Computed values

[r2SCAN meta-GGA] Tm15S22 in C2/m: colour CIELAB (L*) = 53, colour CIELAB (a*) = -1, colour CIELAB (b*) = -4, colour CIELAB (C*) = 4
[r2SCAN meta-GGA] Ti3RhSi3 in Cmcm: colour CIELAB (L*) = 76, colour CIELAB (a*) = 2, colour CIELAB (b*) = 4, colour CIELAB (C*) = 5
[r2SCAN meta-GGA] GaTa3N in Cmcm: colour CIELAB (L*) = 79, colour CIELAB (a*) = -1, colour CIELAB (b*) = 3, colour CIELAB (C*) = 3
[r2SCAN meta-GGA] SnV4GeN2 in P-6m2: colour CIELAB (L*) = 75, colour CIELAB (a*) = 0.00, colour CIELAB (b*) = 4, colour CIELAB (C*) = 4
[r2SCAN+rVV10] AuBa2At in R-3m: colour CIELAB (L*) = 59, colour CIELAB (a*) = -6, colour CIELAB (b*) = 34, colour CIELAB (C*) = 35
[r2SCAN+rVV10] Ca2RhB in R3m: colour CIELAB (L*) = 80, colour CIELAB (a*) = -11, colour CIELAB (b*) = 9, colour CIELAB (C*) = 14
[r2SCAN meta-GGA] Pd2MgSc2 in P4/mbm: colour CIELAB (L*) = 78, colour CIELAB (a*) = 1, colour CIELAB (b*) = 8, colour CIELAB (C*) = 8
[r2SCAN meta-GGA] PtPdCuSe4 in Imma: colour CIELAB (L*) = 77, colour CIELAB (a*) = -5, colour CIELAB (b*) = 2, colour CIELAB (C*) = 5
[r2SCAN meta-GGA] Pt4Cu3Ga in P4/mmm: colour CIELAB (L*) = 82, colour CIELAB (a*) = 1, colour CIELAB (b*) = 7, colour CIELAB (C*) = 8
[r2SCAN meta-GGA] AgCu7 in P4/mmm: colour CIELAB (L*) = 86, colour CIELAB (a*) = 1
[r2SCAN meta-GGA] Ru2YCe2 in C2/c: colour CIELAB (L*) = 78, colour CIELAB (a*) = 0.00, colour CIELAB (b*) = 0.00, colour CIELAB (C*) = 0.00
[r2SCAN meta-GGA] In6IrMg2Sc2 in P4/mmm: colour CIELAB (L*) = 80, colour CIELAB (a*) = 1, colour CIELAB (b*) = 6, colour CIELAB (C*) = 6
[r2SCAN meta-GGA] Al2GaCu9 in P4/mmm: colour CIELAB (L*) = 78, colour CIELAB (a*) = 13, colour CIELAB (b*) = 1, colour CIELAB (C*) = 13
[r2SCAN+rVV10] La8Sb4AsSe3 in R-3m: colour CIELAB (L*) = 63, colour CIELAB (a*) = -1, colour CIELAB (b*) = -2, colour CIELAB (C*) = 2
[r2SCAN meta-GGA] Mo3Nb4Ti4 in C2/m: colour CIELAB (L*) = 80, colour CIELAB (a*) = 2, colour CIELAB (b*) = 2, colour CIELAB (C*) = 3
[r2SCAN meta-GGA] In4Y in Imma: colour CIELAB (L*) = 89, colour CIELAB (a*) = 0.00, colour CIELAB (b*) = 0.00, colour CIELAB (C*) = 0.00